1. tetragonal BaYCuFeO5 (space group #99), double counting: fixed, kelvin: 600: PBEsol+DMFT at 600 K with a fixed double counting minimum of the magnetic-ion character at the VBM and at the CBM (DMFT, 0 if gapless or if the gap is set by a wide band) 0.00 %
2. tetragonal VCrNi2 (space group #119), double counting: fixed, bands: pbesol, kelvin: 600: PBEsol+DMFT at 600 K with a fixed double counting minimum of the magnetic-ion character at the VBM and at the CBM (DMFT, 0 if gapless or if the gap is set by a wide band) 0.00 %
3. CoRhSi (space group Cmcm), double counting: fixed, bands: pbesol, kelvin: 600: PBEsol+DMFT at 600 K with a fixed double counting minimum of the magnetic-ion character at the VBM and at the CBM (DMFT, 0 if gapless or if the gap is set by a wide band) 0.00 %
4. CrRu2Rh2 (space group Cmcm): PBEsol+DMFT at 600 K with a fixed double counting minimum of the magnetic-ion character at the VBM and at the CBM (DMFT, 0 if gapless or if the gap is set by a wide band) 0.00 %
5. tetragonal YCr2Si2 (space group #139), double counting: fixed, bands: pbesol, kelvin: 600: PBEsol+DMFT at 600 K with a fixed double counting minimum of the magnetic-ion character at the VBM and at the CBM (DMFT, 0 if gapless or if the gap is set by a wide band) 0.00 %
6. hexagonal MnPtAl (space group #194), u: 3.0, double counting: fixed, bands: pbesol, kelvin: 600: PBEsol+DMFT at 600 K with U = 3 eV and a fixed double counting minimum of the magnetic-ion character at the VBM and at the CBM (DMFT, 0 if gapless or if the gap is set by a wide band) 0.00 %
7. Fe3Pt2 (space group I4/mmm): PBEsol+DMFT at 600 K with a fixed double counting minimum of the magnetic-ion character at the VBM and at the CBM (DMFT, 0 if gapless or if the gap is set by a wide band) 0.00 %
8. tetragonal Ti4Cr2InSn (space group #115), double counting: fixed, bands: pbesol, kelvin: 600: PBEsol+DMFT at 600 K with a fixed double counting minimum of the magnetic-ion character at the VBM and at the CBM (DMFT, 0 if gapless or if the gap is set by a wide band) 0.00 %
9. tetragonal SmCo4B4 (space group #86): r2SCAN+DMFT at 600 K with a fixed double counting (remark: 4f levels left out) minimum of the magnetic-ion character at the VBM and at the CBM (DMFT, 0 if gapless or if the gap is set by a wide band) 0.00 %
10. rhombohedral Ta4Mn (space group #166), double counting: fixed, bands: pbesol, kelvin: 600: PBEsol+DMFT at 600 K with a fixed double counting minimum of the magnetic-ion character at the VBM and at the CBM (DMFT, 0 if gapless or if the gap is set by a wide band) 0.00 %
11. Mo3C2 (space group R-3c): r2SCAN+DMFT at 600 K with a fixed double counting minimum of the magnetic-ion character at the VBM and at the CBM (DMFT, 0 if gapless or if the gap is set by a wide band) 0.00 %